Simulation summary

| Formula | Symmetry | Method | Result |
|---|---|---|---|
| Rb2SrCo2F8 | R-3m, No. 166 | PBE+U | unit-cell volume (hexagonal axes) 723.8 Å³; number of formula units Z 3 |
| In2Sb | P63/mmc, No. 194 | r2SCAN | unit-cell volume 163.4 Å³; number of formula units Z 2 |
| Rb3NaAu2BiSb | Pm, No. 6 | HSE06 | unit-cell volume 290.8 Å³; number of atoms in the cell 8 |
| Mn2Ni3Ge | P4/mmm, No. 123 | r2SCAN | unit-cell volume (Z = 2) 146.5 Å³; volume per atom 12.21 Å³ |
| CuCdGaO3 | P3m1, No. 156 | PET-MAD-S 1.6 (machine-learned potential) | unit-cell volume 66.11 Å³; number of formula units Z 1; volume per atom 11.02 Å³ |
| Li4MoO5 | P-1, No. 2 | r2SCAN | unit-cell volume 175.8 Å³; number of formula units Z 2; volume per atom 8.790 Å³ |
| C4H4BrCsN2O3 | P21/c | r2SCAN+rVV10 | unit-cell volume (Z = 4) 820.2 Å³ |
| monoclinic CuF2 | P21/c | PBE | unit-cell volume (Z = 2) 71.03 Å³ |